At the r2SCAN meta-GGA level, an isolated Mn impurity in orthorhombic CoSe<sub>2</sub> (remark: it replaces Co) shows an E<sub>sol</sub> at the solubility limit of 0.93 eV, a relaxation volume ΔV<sub>rel</sub> of 1.4 Å³ per solute atom and a μ<sub>solute</sub> of -1.6 μB.
According to r2SCAN meta-GGA, an isolated Mo impurity in 413 MAX phase AlTi<sub>4</sub>N<sub>3</sub> (remark: it replaces Ti) has an E<sub>sol</sub> at the solubility limit of 1.07 eV and a relaxation volume ΔV<sub>rel</sub> of 0.0 Å³ per solute atom.
At the r2SCAN meta-GGA level, an isolated Zn impurity in alpha′-FeCo (remark: it replaces Fe) shows an E<sub>sol</sub> at the solubility limit of -0.07 eV and a relaxation volume ΔV<sub>rel</sub> of 0.0 Å³ per solute atom.
According to r2SCAN meta-GGA, an isolated Mn impurity in tetragonal Zr<sub>4</sub>CuP (P4/mcc) (remark: it replaces P) has an E<sub>sol</sub> at the solubility limit of -0.40 eV, a relaxation volume ΔV<sub>rel</sub> of 6.1 Å³ per solute atom and a μ<sub>solute</sub> of 2.8 μB.